DFT results

- YCuSnTe2Se [Cmcm, No. 63]: r2SCAN+rVV10 average Bader volume of Y 15.5 Å3, average Bader volume of Cu 15.4 Å3, average Bader volume of Sn 24.4 Å3, average Bader volume of Te 36.3 Å3, average Bader volume of Se 28.7 Å3
- Sr2Pb2Cu2RuO8Cl [P4/mmm, No. 123]: r2SCAN+U average Bader volume of Sr 16.5 Å3, average Bader volume of Pb 21.8 Å3, average Bader volume of Cu 9.4 Å3, average Bader volume of Ru 9.5 Å3, average Bader volume of O 12.3 Å3, average Bader volume of Cl 27.8 Å3
- La2Ru3RhSi4 [P-4m2, No. 115]: DFT-r2SCAN average Bader volume of La 20.4 Å3, average Bader volume of Ru 19.3 Å3, average Bader volume of Rh 19.4 Å3, average Bader volume of Si 15.0 Å3
- CaS2O7 [P-1, No. 2]: DFT-r2SCAN average Bader volume of Ca 12.3 Å3, average Bader volume of S 3.8 Å3, average Bader volume of O 17.8 Å3
- Fe2Ir [C2/m, No. 12]: DFT-r2SCAN average Bader volume of Fe 10.7 Å3, average Bader volume of Ir 17.6 Å3
- Y2Cu4Ge3Si [P-4m2, No. 115]: DFT-r2SCAN average Bader volume of Y 15.5 Å3, average Bader volume of Cu 14.6 Å3, average Bader volume of Ge 19.3 Å3, average Bader volume of Si 17.4 Å3
- Tl4USe5 [I4/m, No. 87]: r2SCAN+rVV10 average Bader volume of Tl 29.3 Å3, average Bader volume of U 19.8 Å3, average Bader volume of Se 31.4 Å3
- CuAuNb2S4 [P-3m1]: DFT-r2SCAN average Bader volume of Cu 18.0 Å3, average Bader volume of Au 23.4 Å3, average Bader volume of Nb 13.2 Å3, average Bader volume of S 19.8 Å3